With r2SCAN, we obtain for rhombohedral Ru₂Pt₃ (#166) a theoretical band gap of 0.0 eV.

With r2SCAN+rVV10 with dielectric-dependent hybrid r2SCAN band edges, we obtain for I-42d AgInSe2(101) on I-42d CdSnAs2(101), fit 2 (remark: this method missed its lab check) a barrier height for holes going from AgInSe₂ to CdSnAs₂ of -0.96 eV and a barrier height for electrons going from CdSnAs₂ to AgInSe₂ of -0.11 eV.

With r2SCAN, we obtain for trigonal ordered Hf₀.₂₅Ti₀.₇₅As (#156) a perceptual lightness L* of 73, a CIELAB red-green coordinate a* of 1, a b* value of 4 and a CIE 1976 a,b chroma of 4.

Calculations on orthorhombic ordered TiTaSi₀.₂₅Ge₀.₇₅ (#38) (biaxial ε∥ = +2.4%, (100) plane) with MACE-MPA-0 (machine-learned potential) yield a strain energy Es of 20.72 meV atom⁻¹ and a ⟨σ∥⟩ (tension positive) of 7.696 GPa.

Calculations on an electron trapped by its own lattice distortion in orthorhombic BaTb₂S₄ (#62) with r2SCAN+rVV10 (remark: no self-trapped carrier was found) yield a polaron binding energy of 0.00 eV.

Calculations on InCuSnS3 (P21/m) with PBEsol yield an orientationally averaged effective hole mass (harmonic average) of 0.795 mₑ, a VRH shear modulus G of 11.98 GPa, a Hill-averaged Young's modulus of 33.20 GPa, a VRH Poisson's ratio of 0.385 and an isotropic aggregate VP of 3.425 km/s.

Calculations on cubic Mg₄Ta₆O₁₉ (#197) with r2SCAN+rVV10 yield a net magnetic moment μ of 0.0 μB per atom.

With r2SCAN, we obtain for tetragonal Y₂RuSi₂ (#127) an interband contribution to ε2 at 0.5 eV of 34, an interband contribution to ε2 at 0.75 eV of 25, an interband contribution to ε2 at 1 eV of 24, an interband contribution to ε2 at 1.25 eV of 19, an interband contribution to ε2 at 1.5 eV of 14 and an interband contribution to ε2 at 2 eV of 14.

With r2SCAN, we obtain for D019 yttrium trialuminide (#194) a −ΔE for reaction with Mg(s) of 0.00 eV per Mg atom and a first-step mass gain due to Mg uptake of 0.0 %.

With r2SCAN+rVV10, we obtain for rhombohedral Na₃La₃PaS₈ (#166) a ⟨V_Bader⟩(Na) of 9.6 Å³, a ⟨V_Bader⟩(La) of 21.4 Å³, a ⟨V_Bader⟩(Pa) of 20.1 Å³ and a ⟨V_Bader⟩(S) of 35.1 Å³.

Calculations on tetragonal Au₅InGe (#123) with r2SCAN yield a size of the Ge NMR quadrupolar coupling CQ of 32.0 MHz and a highest NQR transition frequency for Ge of 5.34 MHz.

Calculations on trigonal NaMgSnCl₆ (#163) with r2SCAN+rVV10 yield a spontaneous magnetization of 0.052 T.